DFT results

According to r2SCAN, Sr<sub>2</sub>AuZn in Amm2 has a permittivity at 633 nm (ε1) of -9.2 and a permittivity at 633 nm (ε2) of 6.9.